Simulation summary

## KCa4(BO3)3 (Ama2)
r²SCAN results
remark: signs depend on the cell's orientation
lattice-mediated part of the Pockels coefficient r42: 0.82 pm/V
lattice-mediated part of the Pockels coefficient r51: -0.94 pm/V
lattice-mediated part of the Pockels coefficient r13: -0.47 pm/V
lattice-mediated part of the Pockels coefficient r23: 0.29 pm/V
lattice-mediated part of the Pockels coefficient r33: -0.19 pm/V

## Sc3InS6 (R3)
r²SCAN results
remark: signs depend on the cell's orientation
lattice-mediated part of the Pockels coefficient r33: 0.35 pm/V
lattice-mediated part of the Pockels coefficient r51: 0.70 pm/V
lattice-mediated part of the Pockels coefficient r22: 0.11 pm/V
lattice-mediated part of the Pockels coefficient r11: 0.49 pm/V
lattice-mediated part of the Pockels coefficient r41: 0.13 pm/V
lattice-mediated part of the Pockels coefficient r13: -0.16 pm/V

## La3CuGeS7 (P63)
r²SCAN results
remark: signs depend on the cell's orientation
lattice-mediated part of the Pockels coefficient r33: -1.03 pm/V
lattice-mediated part of the Pockels coefficient r51: -0.01 pm/V
lattice-mediated part of the Pockels coefficient r13: 0.19 pm/V
lattice-mediated part of the Pockels coefficient r41: 0.20 pm/V

## CaCu2GeS4 (I-42m)
r²SCAN results
remark: signs depend on the cell's orientation
lattice-mediated part of the Pockels coefficient r41: 1.77 pm/V
lattice-mediated part of the Pockels coefficient r63: -0.17 pm/V

## AgZnAsO4 (I-4)
r²SCAN results
remark: signs depend on the cell's orientation
lattice-mediated part of the Pockels coefficient r63: 2.50 pm/V
lattice-mediated part of the Pockels coefficient r13: 0.90 pm/V
lattice-mediated part of the Pockels coefficient r51: 0.25 pm/V
lattice-mediated part of the Pockels coefficient r41: 0.55 pm/V

## BaAg2GeSe2S2 (C2)
r2SCAN and r2SCAN+rVV10 results
remark: signs depend on the cell's orientation
lattice-mediated part of the Pockels coefficient r12: 2.90 pm/V
lattice-mediated part of the Pockels coefficient r32: -2.26 pm/V
lattice-mediated part of the Pockels coefficient r43: -2.18 pm/V
lattice-mediated part of the Pockels coefficient r61: 1.84 pm/V
lattice-mediated part of the Pockels coefficient r22: -1.70 pm/V
lattice-mediated part of the Pockels coefficient r63: -0.86 pm/V

## InSe3 (P1)
r2SCAN and r2SCAN+rVV10 results
remark: signs depend on the cell's orientation
lattice-mediated part of the Pockels coefficient r11: 7.33 pm/V
lattice-mediated part of the Pockels coefficient r22: -0.46 pm/V
lattice-mediated part of the Pockels coefficient r33: -3.89 pm/V
lattice-mediated part of the Pockels coefficient r62: -1.38 pm/V
lattice-mediated part of the Pockels coefficient r42: -3.29 pm/V
lattice-mediated part of the Pockels coefficient r43: 2.41 pm/V

## WMo2Se4S2 (P3m1)
r2SCAN and r2SCAN+rVV10 results
remark: signs depend on the cell's orientation
lattice-mediated part of the Pockels coefficient r33: 0.00 pm/V
lattice-mediated part of the Pockels coefficient r22: 0.01 pm/V
lattice-mediated part of the Pockels coefficient r51: 0.04 pm/V
lattice-mediated part of the Pockels coefficient r13: 0.00 pm/V

## K3Nb3O6(BO3)2 (P31m)
r²SCAN results
remark: signs depend on the cell's orientation
lattice-mediated part of the Pockels coefficient r33: -31.6 pm/V
lattice-mediated part of the Pockels coefficient r13: -5.52 pm/V
lattice-mediated part of the Pockels coefficient r51: -5.18 pm/V
lattice-mediated part of the Pockels coefficient r11: -0.53 pm/V

## SrAl4O7 (Pmn21)
r²SCAN results
remark: signs depend on the cell's orientation
lattice-mediated part of the Pockels coefficient r33: 3.85 pm/V
lattice-mediated part of the Pockels coefficient r23: -1.57 pm/V
lattice-mediated part of the Pockels coefficient r51: 0.66 pm/V
lattice-mediated part of the Pockels coefficient r42: -0.41 pm/V
lattice-mediated part of the Pockels coefficient r13: 0.25 pm/V

## CaO2 (Pna21)
r²SCAN results
remark: signs depend on the cell's orientation
lattice-mediated part of the Pockels coefficient r33: -0.66 pm/V
lattice-mediated part of the Pockels coefficient r23: -0.67 pm/V
lattice-mediated part of the Pockels coefficient r13: -0.47 pm/V
lattice-mediated part of the Pockels coefficient r42: 0.08 pm/V
lattice-mediated part of the Pockels coefficient r51: 0.23 pm/V

## IO2F (P212121)
r2SCAN and r2SCAN+rVV10 results
remark: signs depend on the cell's orientation
lattice-mediated part of the Pockels coefficient r63: 7.77 pm/V
lattice-mediated part of the Pockels coefficient r52: 6.78 pm/V
lattice-mediated part of the Pockels coefficient r41: 4.24 pm/V